Calculated properties

With PBEsol+DMFT, we obtain for tetragonal Al1 Ge1 Mn2 Pt2 Ti2 (P-4m2) a Sommerfeld parameter γ of 20.472 mJ/(mol K²). Calculations on orthorhombic Pt1 Sn1 Tb1 (Pnma) with DFT-r2SCAN (remark: 4f levels left out) yield an E above hull of 21 meV per atom, a Fermi-level density of states of 0.44 per eV per atom, a γ_band of 3.12 mJ/(mol K²), a density of 11.96 g/cm3 and a formation energy with SOC of -1.159 eV atom⁻¹. With PBEsol+DMFT, we obtain for paramontroseite VO2 (Pnma) (-0.8% (010) biaxial strain) a Sommerfeld parameter γ of 26.301 mJ/(mol K²). With DFT-r2SCAN, we obtain for tetragonal F1 Mn1 P1 Sr1 (P4/nmm) an isochoric molar heat capacity at 50 K of 19.6 J/(mol K), an isochoric molar heat capacity at 100 K of 52.0 J/(mol K), an isochoric molar heat capacity at 200 K of 82.0 J/(mol K), an isochoric molar heat capacity at 298 K of 90.8 J/(mol K), an isochoric molar heat capacity at 600 K of 97.6 J/(mol K) and an isochoric molar heat capacity at 1000 K of 98.8 J/(mol K). Calculations on wurtzite-derived Mg2SbN3 (Cmc21) with DFT-PBEsol yield a frequency of the lowest Γ-point optical mode (negative values denote imaginary frequencies) of 132.4 1/cm, a mean coefficient of linear thermal expansion at T = 300 K of 5.119 ppm/°C, a mean Gruneisen parameter ⟨γ⟩ (300 K) of 0.835, a Cp(300 K) of 109.50 J/(mol K) and a S(298.15 K) of 98.34 J/(mol K). Calculations on orthorhombic La1 O16 V4 Y3 (C222) with DFT-r2SCAN yield a phonon entropy Sph(50 K) of 26 J/(mol K), a phonon entropy Sph(100 K) of 115 J/(mol K), a phonon entropy Sph(200 K) of 312 J/(mol K), a phonon entropy Sph(298 K) of 475 J/(mol K), a phonon entropy Sph(600 K) of 826 J/(mol K) and a phonon entropy Sph(1000 K) of 1114 J/(mol K). Calculations on orthorhombic V1 W1 (Cmmm) with PBEsol+DMFT yield a Sommerfeld parameter γ of 5.378 mJ/(mol K²). With DFT-r2SCAN, we obtain for Fe2Rh4Pt3 (P-1) an E above hull of 77 meV per atom, an E_coh per atom of 5.49 eV atom⁻¹, a Fermi-level density of states of 1.11 per eV per atom, a γ_band of 23.49 mJ/(mol K²), a density of 14.55 g/cm3 and a formation energy with SOC of -0.137 eV atom⁻¹. With r2SCAN+rVV10, we obtain for Y3TeSe2 (P-3m1) an E above hull of 45 meV per atom, an E_coh per atom of 5.36 eV atom⁻¹, a Fermi-level density of states of 0.51 per eV per atom, a γ_band of 7.26 mJ/(mol K²), a density of 6.03 g/cm3 and a formation energy with SOC of -1.865 eV atom⁻¹. With DFT-r2SCAN, we obtain for orthorhombic Co5 Ir1 Sc6 (Cmmm) an E above hull of 4 meV per atom, an E_coh per atom of 5.02 eV atom⁻¹, a Fermi-level density of states of 0.27 per eV per atom, a γ_band of 7.6 mJ/(mol K²), a density of 6.66 g/cm3 and a formation energy with SOC of -0.445 eV atom⁻¹. Calculations on tetragonal Al1 Ca1 Ga1 Se4 (P4/nbm) with r2SCAN+rVV10 yield an isochoric molar heat capacity at 50 K of 58.1 J/(mol K), an isochoric molar heat capacity at 100 K of 110.6 J/(mol K), an isochoric molar heat capacity at 200 K of 150.5 J/(mol K), an isochoric molar heat capacity at 298 K of 162.4 J/(mol K), an isochoric molar heat capacity at 600 K of 171.5 J/(mol K) and an isochoric molar heat capacity at 1000 K of 173.6 J/(mol K). With r2SCAN+rVV10, we obtain for monoclinic Ag3 Br6 Cl2 Ru1 (C2/m) an E above hull of 32 meV per atom, an E_coh per atom of 2.75 eV atom⁻¹, a Fermi-level density of states of 0.39 per eV per atom, a γ_band of 11.0 mJ/(mol K²) and a density of 5.23 g/cm3.